crystal, space group, theory, result
CsPmCdTe3, Cmcm, r2SCAN+rVV10 shifted to the HSE06 gap, RI at 589 nm (along a) 2.99; refractive index for 589 nm light polarised parallel to the b-axis 2.68; RI at 589 nm (along c) 2.91
Bi9Si6O26, P1, r2SCAN shifted to the HSE06 gap, index of refraction at 589 nm approximately perpendicular to the bc-plane 2.08; refractive index n at 44° from [010] (λ = 589 nm) 2.22; principal index of refraction at λ = 589 nm with vibration direction 15° from c 2.44